{"compound": "KCuCoCl5", "space_group": "C2/c", "method": "hybrid DFT (HSE06)", "calculated least direct gap [eV]": 2.26}
{"compound": "Cd3I5Cl", "space_group": "P31m", "method": "hybrid DFT (HSE06)", "calculated least direct gap [eV]": 3.51, "calculated band gap with spin-orbit coupling [eV]": 3.05}
{"compound": "Mn2ZrO6", "space_group": "C2/m", "method": "hybrid DFT (HSE06)", "calculated least direct gap [eV]": 2.58}
{"compound": "BaMg2O3", "space_group": "Cmc21", "method": "hybrid DFT (HSE06)", "calculated least direct gap [eV]": 5.18, "calculated band gap with spin-orbit coupling [eV]": 5.06}
{"compound": "MgV2Mo2S8", "space_group": "Imm2", "method": "hybrid DFT (HSE06)", "calculated least direct gap [eV]": 1.46}
{"compound": "Rb13K4CuC18O18N18", "space_group": "C2", "method": "hybrid DFT (HSE06)", "calculated least direct gap [eV]": 4.96, "calculated band gap with spin-orbit coupling [eV]": 4.92}
{"compound": "Na2PbCeSe4", "space_group": "P2/m", "method": "hybrid DFT (HSE06)", "calculated least direct gap [eV]": 1.16, "calculated band gap with spin-orbit coupling [eV]": 0.95, "calculated least direct gap with spin-orbit coupling [eV]": 1.04}
{"compound": "Ba4SrAu2O8", "space_group": "I4/mmm", "method": "hybrid DFT (HSE06)", "calculated least direct gap [eV]": 2.80, "calculated band gap with spin-orbit coupling [eV]": 2.84, "calculated least direct gap with spin-orbit coupling [eV]": 2.84}